compound, space group, theory, imaginary dielectric function ε_2 (interband only) at 3 eV, imaginary dielectric function ε_2 (interband only) at 5 eV
Zr2Ni3Si, P6_3/mmc, r2SCAN meta-GGA, 17, 9.6